DFT results

LiPbBi in F-43m by DFT-PBEsol => unit cell volume 393.4 Å³, number of atoms in the cell 12
MnFe₂Si₃ in Cmmm by DFT-PBEsol => unit cell volume 154.4 Å³, number of formula units Z 2
KV₆O₁₁ in P2₁ by r²SCAN+U => unit-cell volume 382.3 Å³, number of formula units Z 2
SnSSe in P2/m by DFT (LDA) => unit cell volume 138.6 Å³, number of atoms in the cell 6, volume per atom 23.11 Å³
ZrTi₂AlB in P4/mmm by DFT-HSE06 => volume of the unit cell (5 atoms) 83.28 Å³
Dy₅Ru₂Bi in I4/mcm by DFT-r2SCAN => cell volume V (32 atoms) 812.8 Å³
Sn₃SeTe₂ in P3̄m1 by PET-OMAD-S (machine-learned potential) => unit cell volume (Z = 1) 176.0 Å³
RbBa₂PO₃NF in P2₁/c by DFT-r2SCAN => conventional cell volume (Z = 4) 614.9 Å³, volume per atom 17.08 Å³
alpha-CaF₂ by r²SCAN+rVV10 => conventional cell volume 159.0 Å³, number of atoms in the cell 12
Sn₂GeSiN₄ in I4̄2m by DFT-PBEsol => unit cell volume 214.0 Å³, number of atoms in the cell 16, volume per atom 13.37 Å³
Al₃InGa₂As₂P₄ in C2 by DFT-HSE06 => unit-cell volume (24 atoms) 529.2 Å³
PtBrF in P3m1 by r²SCAN+rVV10 => unit cell volume 183.2 Å³, number of formula units Z 3, volume per atom 20.35 Å³